Computed values

yttrium nickel antimonide (YNiSb) [No. 194] | r²SCAN | reflectance (450 nm) 33 % | reflectance (550 nm) 43 % | reflectance (633 nm) 48 % | reflectance (650 nm) 49 %
intermetallic TaFe4Pd [No. 216] | r²SCAN | reflectance (450 nm) 54 % | reflectance (550 nm) 62 % | reflectance (633 nm) 59 % | reflectance (650 nm) 59 %
YAl [Pbcm] | r²SCAN | reflectance (450 nm) 49 % | reflectance (550 nm) 52 % | reflectance (633 nm) 55 % | reflectance (650 nm) 56 %
calcium platinum aluminum silicide (Ca2Pt4Al3Si) [No. 115] | r²SCAN | reflectance (450 nm) 54 % | reflectance (550 nm) 63 % | reflectance (633 nm) 69 % | reflectance (650 nm) 69 %
intermetallic CaRh4In6 [No. 121] | r²SCAN | reflectance (450 nm) 44 % | reflectance (550 nm) 56 % | reflectance (633 nm) 57 % | reflectance (650 nm) 58 %
intermetallic TiPd4Pt3 [No. 71] | r²SCAN | reflectance (450 nm) 67 % | reflectance (550 nm) 68 % | reflectance (633 nm) 71 % | reflectance (650 nm) 71 %
iron boride (FeB2) [No. 59] | r²SCAN | reflectance (450 nm) 44 % | reflectance (550 nm) 40 % | reflectance (633 nm) 43 % | reflectance (650 nm) 43 %
cubic SrRuO3 [Pm-3m] | r²SCAN | reflectance (450 nm) 21 % | reflectance (550 nm) 12 % | reflectance (633 nm) 5 % | reflectance (650 nm) 4 %
intermetallic LaRuSn2 [No. 63] | r²SCAN | reflectance (450 nm) 47 % | reflectance (550 nm) 51 % | reflectance (633 nm) 50 % | reflectance (650 nm) 50 %
intermetallic TiRhIrIn [No. 119] | r²SCAN | reflectance (450 nm) 56 % | reflectance (550 nm) 52 % | reflectance (633 nm) 52 % | reflectance (650 nm) 52 %
hafnium nickel boride (HfNi4B4) [No. 137] | r²SCAN | reflectance (450 nm) 41 % | reflectance (550 nm) 58 % | reflectance (633 nm) 56 % | reflectance (650 nm) 55 %
Ta2V2Mo3 [C2/m] | r²SCAN | reflectance (450 nm) 58 % | reflectance (550 nm) 58 % | reflectance (633 nm) 59 % | reflectance (650 nm) 60 %
barium rhodium germanide (BaRh2Ge2) [No. 139] | r²SCAN | reflectance (450 nm) 42 % | reflectance (550 nm) 44 % | reflectance (633 nm) 50 % | reflectance (650 nm) 51 %
intermetallic HfNiGa4 [No. 63] | r²SCAN | reflectance (450 nm) 59 % | reflectance (550 nm) 61 % | reflectance (633 nm) 59 % | reflectance (650 nm) 59 %
La3Se2S [No. 139] | r2SCAN+rVV10 | reflectance (450 nm) 20 % | reflectance (550 nm) 19 % | reflectance (633 nm) 48 % | reflectance (650 nm) 55 %
calcium lanthanum yttrium selenide (CaLa3Y3Se8) [No. 166] | r2SCAN+rVV10 | reflectance (450 nm) 12 % | reflectance (550 nm) 10 % | reflectance (633 nm) 11 % | reflectance (650 nm) 11 %